DFT results

We ran rVV10 on TaTi2Sn2Se10 [C2/m] and found that its mean atomic volume is 24.8 Å^3/atom.
We ran HSE06 on KNaSeO3 [P-3m1] and found that its calculated min. direct gap is 5.86 eV and its calculated E_g^SOC is 5.66 eV.
When Cs3K3Bi2 [P3m1] is calculated with PBEsol (remark: doubtful: the gap is so narrow that the bands may be crossed or inverted), the calculated minimum direct energy gap is 0.183 eV.
When Mn2Au3 [I4/mmm] is calculated with r²SCAN, the shear modulus of elasticity is 34.6 GPa and the modulus of elasticity is 95.3 GPa.
We ran AM05 on Y4SnBi2 [I-42d] and found that its near-Fermi-level density of states (DOS, window half-width ≈ 0.4 eV) is 0.875 states/eV per atom.
When La2Ga3Al [Fmmm] is calculated with r²SCAN, the ρλ figure of merit along the worst transport axis is 26.6 ×10⁻¹⁶ Ω m².
We ran r²SCAN on iridium-193 Mössbauer spectra of Hf5Ni2Ir [I4/mcm] and found that its Ir isomer shift δ (vs. Ir metal) is 2.54 mm/s.
We ran PBEsol+DMFT on a (10-11) slab of Fe2CoNi2 [R-3m] (thickness t = 8.5 Å) and found that its highest long-lived on-site d-electron moment in the paramagnetic (PM) phase is 2.596 Bohr magnetons and its largest instantaneous d-shell magnetic moment is 2.795 Bohr magnetons.
We ran HSE06 on NiFeSe4 [P21/c] and found that its calculated min. direct gap is 1.78 eV.
We ran r²SCAN on Zr3ZnP [Cmcm] (remark: doubtful: it relaxed to a cell whose proportions differ from the given one's by over 8%) and found that its enthalpy of formation is -0.75 eV atom⁻¹.
We ran r²SCAN on a (101) slab of HfTi4N4 [I4/m] (Ti termination above N and Ti) and found that its specific surface energy is 2.47 J m-2.
When electrons in the conduction band of LiYCu2P2 [P-3m1] is calculated with HSE06 with spin–orbit coupling, the maximum power factor per unit relaxation time (PF/τ) at 300 K is 3.2 ×10¹⁰ W/(m K² s), the maximum power factor per unit relaxation time (PF/τ) at 600 K is 11 ×10¹⁰ W/(m K² s) and the maximum power factor per unit relaxation time (PF/τ) at 900 K is 22 ×10¹⁰ W/(m K² s).
When Sc6Mg7 [R-3m] is calculated with r²SCAN, the ρλ figure of merit along the worst transport axis is 22.0 ×10⁻¹⁶ Ω m².
When Mn incorporated on the Mo sublattice (Mn_Mo) in Mo3Al2C [P4132] (1 of 12 replaced) is calculated with MACE-MPA-0 (machine-learned potential), the substitutional energy is -0.01 eV.
When vanadium ditelluride [P63mc] is calculated with HSE06+D3(BJ), the net spin moment is 0.52 μB per atom.
When Ra2MgAs2 [Ibam] is calculated with r2SCAN+rVV10, the enthalpy of formation is -1.16 eV atom⁻¹.